First-principles data

## Ba4BiP (P4/mmm), neutral Bi-on-Ba antisite, 24-atom cell
DFT-PBEsol results
electronic density of states near the Fermi level (within about 0.4 eV): 0.628 states/eV per atom

## KNdS2 (R-3m, No. 166), interstitial H (H_{i})
DFT-HSE06 results
remark: 4f levels left out
E(+/-) - E_VBM: 2.13 eV
E_CBM - E(+/-): 1.00 eV

## CuMnGaS3 (P1, No. 1), up-down-up-down spin configuration
DFT-r2SCAN results
net magnetization: 0.00 μB/atom

## Li2MnCrSe4 (P2/m, No. 10)
DFT-r2SCAN results
saturation magnetization: 0.54 T
spin polarization P at the Fermi energy: 100 %